First-principles data

- FeCaF4 (C2/c): r2SCAN+U depth of the other spin channel's band edge below the valence band maximum 1.83 eV, opposite-spin conduction band edge above the CBM 0.13 eV
- Li4Sr2AsPH2 (Amm2): TM harmonic average of the effective mass of holes over crystal directions 0.410 mₑ
- trizinc diantimonide (C2/m): r2SCAN + SOC (remark: The undoped crystal's own electrons and holes change the coefficient by 10 μV/K or more up to 10²⁰ per cm³ at 300 K, up to 10²⁰ at 600 K and up to 10²⁰ at 900 K, and the second set's often at heavier doping and lower temperature too. Those values, of which some even have their sign reversed, hang on the overlap, and on giving electrons and holes the same relaxation time. r2SCAN can close a real gap. HSE06 gives these bands no gap) undoped electrical conductivity normalised by relaxation time τ (third principal axis, 300 K) 2.0 ×10¹⁸ per Ω m s, undoped electrical conductivity normalised by relaxation time τ (third principal axis, 600 K) 2.5 ×10¹⁸ per Ω m s, undoped electrical conductivity normalised by relaxation time τ (third principal axis, 900 K) 3.6 ×10¹⁸ per Ω m s
- BaIn2O4 (P21/m), self-trapped hole: r²SCAN trapping energy E_trap 0.34 eV, E_t − E_v 1.09 eV, lattice distortion energy 0.75 eV, hopping activation energy E_a 0.05 eV